DFT results

crystal	space group	theory	result
Ta10FeCo	I4/mmm	PBEsol	unit cell volume (Z = 2) 391.7 Å³
AuAgIn6	R-3m	PET-OMat-S (machine-learned potential)	unit cell volume (hexagonal axes) 639.7 Å³; number of formula units Z 3
Hf3N4	R-3m	r2SCAN	unit cell volume (hexagonal axes) 251.9 Å³; number of formula units Z 3
Hf3ScTi4P4	I4mm	MACE-MPA-0 (machine-learned potential)	unit cell volume (24 atoms) 385.4 Å³; volume per atom 16.06 Å³
CaAsP	Pm	r2SCAN	unit cell volume (6 atoms) 130.6 Å³
Pd4PtAg4	I4/mmm	r2SCAN+rVV10	unit cell volume 280.9 Å³; number of formula units Z 2
Be2Zn3S4Se	R3m	PBEsol	unit cell volume (hexagonal axes) 532.9 Å³; number of atoms in the cell 30
PdReCl6	R-3	r2SCAN+rVV10	unit cell volume (hexagonal axes) 1088 Å³; number of atoms in the cell 48
rutile WO2	-	r2SCAN	unit cell volume 65.94 Å³; number of atoms in the cell 6
LaSnBi2	C2/m	PBEsol	unit cell volume (8 atoms) 231.4 Å³
Cu3Ag3Sn2	P4mm	r2SCAN	unit cell volume (8 atoms) 134.2 Å³
TaMoB2	Amm2	r2SCAN	unit cell volume (8 atoms) 86.02 Å³; volume per atom 10.75 Å³